Computed values

We ran r²SCAN+rVV10 on indium telluride chloride (#58) and found that its enthalpy of formation is -0.88 eV per atom. When CsTiF4 (P4/nmm) is calculated with r²SCAN+U, the enthalpy of formation is -3.56 eV per atom. When MgCuAlAs2 (#156) is calculated with PBE, the ρ is 4.62 g/cc, the ΔE vs. competing phases is 87 meV/atom, the cohesive energy per atom is 3.20 eV per atom and the total density of states (TDOS) at EF is 0.14 per eV per atom. We ran PBEsol on TaMo (#129) (cell parameters taken from WMo) and found that its ⟨dNN⟩ is 2.700 Å and its avg. NN distance at the Ta site (8 neighbors) is 2.743 Å. We ran r²SCAN on beta-silver monoiodide (#186) and found that its net spin moment is 0.00 μB/atom. We ran PBEsol on KNa2CuO2 (#107) (P = 4 GPa) and found that its calculated Eg (direct) is 2.279 eV. When calcium diiodide (#227) is calculated with r²SCAN, the r2SCAN electronic dielectric constant is 3.49. When NbVS6 (#2) is calculated with r²SCAN+rVV10, the net spin moment is 0.00 μB/atom. When Ba2CuO2Br (#166) is calculated with PBEsol, the enthalpy of formation is -2.14 eV per atom. When Cs2Hg2ZnPo4 (#21) is calculated with r²SCAN+rVV10, the shear modulus is 8 GPa and the modulus of elasticity in tension is 21 GPa. When scandium orthotantalate (#65) is calculated with PBEsol, the mean clamped-ion dielectric constant is 5.354. When Pb3O4 (P42/mbc) is calculated with r²SCAN, the enthalpy of formation is -1.17 eV per atom. In experiments on it, the formation enthalpy is -718 kJ/mol (298 K). When Cr2OF5 (#119) is calculated with r²SCAN+U, the calculated bandgap energy is 0.87 eV. We ran r²SCAN on GdRhBi (#189) and found that its average volume per atom is 22.6 Å3/atom. We ran r²SCAN on LaSnH (#129) and found that its ρ is 5.91 g/cc, its cohesive energy per atom is 3.71 eV per atom and its total density of states (TDOS) at EF is 0.656 per eV per atom. When ScC2 (#191) is calculated with r²SCAN, the resistivity–mean free path product in the basal plane is 8.053 10⁻¹⁶ Ω m² and the c-axis resistivity scaling figure of merit (ρ0λ) is 5.755 10⁻¹⁶ Ω m².